Calculated properties

With r²SCAN, we obtain for tetragonal NaPb4LaSe6 in I41/amd, #141 a cell volume V of 1403 Å³ and a number of atoms in the cell of 48.
With rVV10, we obtain for hexagonal Nd3Ni13B2 in P6/mmm, #191 a cell volume V of 244.4 Å³ and a number of atoms in the cell of 18.
With r²SCAN, we obtain for ZnSc2Se4 spinel a cell volume V (56 atoms) of 1331 Å³ and a volume per atom of 23.77 Å³.
With r²SCAN+rVV10, we obtain for triclinic C18H28Cl4N4O10S2Zn in P-1, #2 a cell volume V of 670.7 Å³ and a number of atoms in the cell of 67.
With HSE, we obtain for trigonal Mg3STe2 in P-3m1, #164 a cell volume V (Z = 1) of 138.6 Å³.
Calculations on trigonal BaCaRe2H18 in P-3m1, #164 with PET-OMat-S (machine-learned potential) yield a cell volume V of 208.6 Å³, a number of formula units Z of 1 and a volume per atom of 9.481 Å³.
Calculations on rhombohedral nickel monoaluminide in R-3m, #166 with LAK yield a cell volume V (hexagonal axes, 6 atoms) of 75.31 Å³.
With GFN1-xTB (tight binding), we obtain for rhombohedral Ge2Si3 in R3m, #160 a cell volume V (hexagonal axes) of 684.8 Å³, a number of atoms in the cell of 30 and a volume per atom of 22.83 Å³.
With DFT-LDA, we obtain for trigonal tellurium a cell volume V (3 atoms) of 93.23 Å³.
Calculations on B2NP in R3m with r²SCAN yield a cell volume V (hexagonal axes, Z = 3) of 105.6 Å³.
With CHGNet 0.3.0+D3(BJ) (machine-learned potential), we obtain for orthorhombic Rb2LiVS4 in Fddd, #70 a cell volume V (64 atoms) of 1638 Å³ and a volume per atom of 25.59 Å³.
With MS0, we obtain for tetragonal Li2RaPbSe4 in I-42m, #121 a cell volume V of 460.1 Å³, a number of formula units Z of 2 and a volume per atom of 28.76 Å³.
Calculations on tetragonal VSn2 in I4/mcm, #140 with MACE-MPA-0 (machine-learned potential) yield a cell volume V (Z = 4) of 243.0 Å³.
With r²SCAN, we obtain for Tb2AuGe6 in Amm2 a cell volume V (Z = 2) of 369.0 Å³.
With GGA-PBEsol, we obtain for cubic PdZn7 in Fm-3m, #225 a cell volume V (Z = 4) of 438.8 Å³.
Calculations on orthorhombic In4AlSb5 in Imm2, #44 with GGA-PBEsol yield a cell volume V of 670.3 Å³ and a number of formula units Z of 2.